Calculated properties

We ran DFT (r2SCAN) on Ba₄SbBiO in I4mm and found that its cell volume V is 523.4 Å³ and its number of atoms in the cell is 14.
We ran DFT-PBEsol on La₃Rb₃S₃Te₂Se in Cm and found that its cell volume V is 799.8 Å³, its number of atoms in the cell is 24 and its volume per atom is 33.33 Å³.